At the SOGGA11 level, Pt<sub>3</sub>HfSc<sub>2</sub> (space group Immm) shows a unit cell volume of 227.7 Å³, a number of atoms in the cell of 12 and a volume per atom of 18.97 Å³. According to BEEF-vdW, PbCoFe<sub>2</sub> (space group F-43m) has a unit cell volume of 232.3 Å³, a number of formula units Z of 4 and a volume per atom of 14.52 Å³. At the r²SCAN level, Zn<sub>2</sub>LaAs<sub>2</sub> (space group P-3m1) shows a unit cell volume (5 atoms) of 110.1 Å³. According to HSE06, trigonal yttrium oxide sulfide has a unit cell volume of 81.60 Å³, a number of atoms in the cell of 5 and a volume per atom of 16.32 Å³. According to r2SCAN0, Mg3BN3 (space group P63/mmc) has a unit cell volume of 170.9 Å³ and a number of formula units Z of 2. According to r²SCAN, CdSn<sub>2</sub>TeS<sub>2</sub> (space group Cmcm) has a unit cell volume (24 atoms) of 641.1 Å³. At the PET-MAD-S 1.6 (machine-learned potential) level, GeSi<sub>2</sub>O<sub>6</sub> (space group C2) shows a unit cell volume of 234.0 Å³ and a number of formula units Z of 2. At the r²SCAN level, InZr (space group P4/mmm) shows a unit cell volume of 43.88 Å³ and a number of atoms in the cell of 2. According to PBE, PtHfS<sub>2</sub>Te<sub>2</sub> (space group Cm) has a unit cell volume (24 atoms) of 616.5 Å³ and a volume per atom of 25.69 Å³. According to r²SCAN, Prussian blue analogue CsMnCrC<sub>6</sub>N<sub>6</sub> has a unit cell volume (Z = 4) of 1258 Å³ and a volume per atom of 20.97 Å³. At the PBEsol+D3 level, As2Te3 (space group C2/m) shows a unit cell volume (10 atoms) of 272.4 Å³. At the PET-MAD-S 1.6 (machine-learned potential) level, Mo<sub>2</sub>W<sub>3</sub> (space group C2/m) shows a unit cell volume of 158.8 Å³ and a number of formula units Z of 2. According to r²SCAN, Ga2Al3N4P (space group I-4m2) has a unit cell volume of 244.2 Å³, a number of formula units Z of 2 and a volume per atom of 12.21 Å³. At the r²SCAN level, Mo<sub>2</sub>WN<sub>3</sub> (space group C2/m) shows a unit cell volume of 241.0 Å³ and a number of formula units Z of 4. At the TM level, SnOsBe (space group I4mm) shows a unit cell volume (6 atoms) of 84.91 Å³. At the PET-MAD-S 1.6 (machine-learned potential) level, Cd<sub>3</sub>TeSe<sub>2</sub> (space group Cm) shows a unit cell volume (Z = 4) of 742.7 Å³. According to r²SCAN, zinc-blende BP (space group F-43m) has a unit cell volume (8 atoms) of 93.08 Å³. According to vdW-DF-cx, CuCdSr<sub>2</sub> (space group R3m) has a unit cell volume (hexagonal axes, 12 atoms) of 396.8 Å³. According to SevenNet-0 (machine-learned potential), ordered Cd<sub>0.75</sub>Zn<sub>0.25</sub>Se (space group P-43m) has a unit cell volume of 226.3 Å³ and a number of atoms in the cell of 8. At the r2SCAN+rVV10 level, AcCa<sub>2</sub>KSe<sub>4</sub> (space group P2/m) shows a unit cell volume of 233.0 Å³ and a number of atoms in the cell of 8. According to r2SCAN+SOC, W<sub>3</sub>V<sub>2</sub>Nb<sub>3</sub> (space group Immm) has a unit cell volume of 256.3 Å³, a number of formula units Z of 2 and a volume per atom of 16.02 Å³. According to PBE, CsCl-type thallous chloride has a unit cell volume of 59.02 Å³, a number of formula units Z of 1 and a volume per atom of 29.51 Å³. According to r²SCAN, CaGeIrO<sub>6</sub> (space group P-31c) has a unit cell volume (18 atoms) of 221.9 Å³ and a volume per atom of 12.33 Å³. At the r²SCAN level, Ga<sub>2</sub>Cr<sub>5</sub>Si (space group I4/mcm) shows a unit cell volume (Z = 4) of 448.6 Å³. According to r²SCAN, ordered CoSe<sub>0.75</sub>S<sub>1.25</sub> (space group R3) has a unit cell volume (hexagonal axes) of 545.8 Å³ and a number of atoms in the cell of 36. At the PBEsol level, NiFe<sub>2</sub>Si (space group P4/mmm) shows a unit cell volume (4 atoms) of 43.02 Å³. At the PBEsol level, NiCoTi<sub>6</sub> (space group P-6m2) shows a unit cell volume (8 atoms) of 119.6 Å³ and a volume per atom of 14.95 Å³. At the r²SCAN level, ordered Mg<sub>0.5</sub>Cd<sub>0.5</sub>Sc (space group Fm-3m) shows a unit cell volume of 357.5 Å³ and a number of atoms in the cell of 16. At the r2SCAN+rVV10 level, C4H7N3O3 (space group P21/c) shows a unit cell volume of 589.6 Å³ and a number of atoms in the cell of 68. At the r2SCAN+rVV10 level, AgCr2BiF8 (space group I422) shows a unit cell volume (Z = 2) of 330.0 Å³ and a volume per atom of 13.75 Å³. At the r²SCAN level, AlGaNAs (space group Pmc21) shows a unit cell volume (Z = 2) of 127.4 Å³. At the r²SCAN level, alpha-CuVO3 (space group R-3) shows a unit cell volume (hexagonal axes, 90 atoms) of 990.0 Å³.